Calculations on the V(Hf)–Nb(Hf) pair in monoclinic HfO2 with PBE0 (remark: Nb_Hf–v_Hf(-4) may not be converged; Nb_Hf–v_Hf can rearrange into a lower defect; v_Hf(-4) may not be converged) yield an E_bind (isolated defects minus complex) for (Nb(Hf)–V(Hf))⁴⁻ from Nb(Hf)⁰ + V(Hf)⁴⁻ of 0.34 eV.